Computed values

Crystal	Space group	System	Theory	Cubic anharmonicity of the forces at classical thermal amplitudes as a percentage of the harmonic term	Percent 4-phonon contribution to τ⁻¹ of heat-carrying phonons	Percent of lattice heat conduction due to interband phonon tunneling
α-TiNBr	Pmmn	at 300 K	r²SCAN+rVV10	14	10	2
strontium aluminosilicate	#165	temp. 600 K	DFT-r2SCAN	19	13	15
MgF2	I41/amd	at 300 K	DFT-r2SCAN	17	9	3
CaSnRuO6	#163	temp. 600 K	DFT-r2SCAN	23	9	20
CaSiP2	#92	temp. 300 K	DFT-r2SCAN	17	6	20
B6O	Cmcm	at 600 K	DFT-r2SCAN	16	3	2
rhodium(III) oxide	#167	temp. 600 K	DFT-r2SCAN	16	5	1
CsMnAs	#129	temp. 300 K	r²SCAN+rVV10	22	10	1
BiMnVO5	#2	temp. 300 K	r²SCAN+U	15	7	10
ilmenite-type zinc metastannate	#148	temp. 600 K	DFT-r2SCAN	21	20	15
MgAl2Te3Se	#1	temp. 300 K	r²SCAN+rVV10	19	8	1
Zn2Ge3O8	#212	temp. 300 K	DFT-r2SCAN	13	4	5
Gd3AlO6	#36	temp. 600 K	DFT-r2SCAN	22	12	21
K2Ni3S4	#70	temp. 300 K	DFT-r2SCAN	21	18	7
BaGdCuSe3	#63	temp. 300 K	r²SCAN+rVV10	21	10	6
Li2TiF6	P42/mnm	at 300 K	DFT-r2SCAN	20	14	21
NaErS2	#166	temp. 300 K	DFT-r2SCAN	20	9	2
BaZrWO6	#163	temp. 600 K	DFT-r2SCAN	21	17	35
alpha-VTeO4	-	temp. 300 K	r²SCAN+U+rVV10	15	6	6
bismuth selenoiodide	#62	temp. 300 K	r²SCAN+rVV10	18	14	6
VO(PO4)	P4/n	at 600 K	r²SCAN+rVV10	19	21	12
ScCoAl5	#123	temp. 300 K	DFT-r2SCAN	14	5	1
FeIrBr6	P-31c	at 600 K	r²SCAN+U+rVV10	26	14	9
MgMn2F6	#148	temp. 300 K	r²SCAN+U	24	15	13